Computed values

## ScZrAs2 in I41/amd
r2SCAN meta-GGA results
mass density: 5.84 g/cm³
energy relative to competing phases: 12 meV per atom
cohesive energy E_c: 5.32 eV/atom
N(E_F): 0.40 per eV per atom

## Ba₂TeSe₂ in I4/mmm, #139
r2SCAN+rVV10 results
remark: elastically unstable
mass density: 5.46 g/cm³

## Al₂₆.₁Si₁₀.₉Sc₆.₅O₂₈.₃N₂₈.₃ glass
r2SCAN+rVV10 results
remark: a learned potential made the glass
ρ: 3.18 g/cm³

## BaSr₃In₆Ga₂Ge₁₅ in R3, #146
r2SCAN meta-GGA results
mass density: 5.53 g/cm³
energy relative to competing phases: 39 meV per atom
cohesive energy E_c: 3.45 eV/atom

## LiCuSnO₄ in C2/m, #12
r2SCAN meta-GGA results
mass density: 5.32 g/cm³
energy relative to competing phases: 61 meV per atom
cohesive energy E_c: 4.34 eV/atom

## In₄Bi₃Sb in I4mm, #107
DFT (PBEsol) results
mass density: 8.695 g/cm³
mean nearest-neighbour distance: 3.066 Å
cell parameter a: 6.875 Å
c-axis length: 9.761 Å
mean Bi–neighbor distance (4 nearest neighbors): 3.105 Å
mean Sb–neighbor distance (4 nearest neighbors): 3.042 Å

## Li₂Pt₂Sn in P-3m1, #164
r2SCAN+rVV10 results
mass density: 9.63 g/cm³
energy relative to competing phases: 188 meV per atom
cohesive energy E_c: 4.26 eV/atom
N(E_F): 0.36 per eV per atom

## HfPdNiAl in P-6m2
r2SCAN meta-GGA results
mass density: 9.924 g/cm³
mean nearest-neighbour distance: 2.558 Å
cell parameter a: 4.152 Å
c-axis length: 8.308 Å
shortest distance between palladium and a neighbouring atom: 2.542 Å

## Mg₂Ir₂B in Cmmm, #65
r2SCAN meta-GGA results
remark: elastically unstable
mass density: 10.3 g/cm³

## Si₃₂.₉Ca₈.₈O₂₅.₇N₃₂.₇ glass
r2SCAN+rVV10 results
remark: a learned potential made the glass
ρ: 2.824 g/cm³
Young modulus: 138.408 GPa
mean cation coordination number: 4.379
avg. bond length: 1.914 Å
formation energy E_f: -1.959 eV/atom

## Y₂Ti₂Si₃ in C2/c, #15
r2SCAN meta-GGA results
mass density: 4.48 g/cm³
energy relative to competing phases: 91 meV per atom
cohesive energy E_c: 5.27 eV/atom
N(E_F): 0.65 per eV per atom

## Nb₃Au₂ in I4/mmm, #139
r2SCAN meta-GGA results
mass density: 12.63 g/cm³
energy relative to competing phases: -34 meV per atom
cohesive energy E_c: 5.39 eV/atom
N(E_F): 0.68 per eV per atom

## La₂₁.₄Ti₁₂.₄Al₃.₈O₆₂.₅ glass
r2SCAN+rVV10 results
remark: a learned potential made the glass
ρ: 5.382 g/cm³
Young modulus: 93.003 GPa
mean cation coordination number: 6.265
avg. bond length: 2.293 Å
formation energy E_f: -3.610 eV/atom

## La₂Sc₃Ni₅ in Cmcm, #63
r2SCAN meta-GGA results
mass density: 6.27 g/cm³
energy relative to competing phases: 60 meV per atom
cohesive energy E_c: 4.66 eV/atom
N(E_F): 0.80 per eV per atom

## MnFe₅In₄ in P4/mmm, #123
DFT (PBEsol) results
mass density: 9.072 g/cm³
mean nearest-neighbour distance: 2.605 Å
cell parameter a: 3.053 Å
c-axis length: 15.58 Å
average distance from the In site to its 8 nearest neighbors: 2.724 Å

## Ga₂Mo₄O₉ in P-3c1, #165
r2SCAN+U results
mass density: 6.60 g/cm³
energy relative to competing phases: 31 meV per atom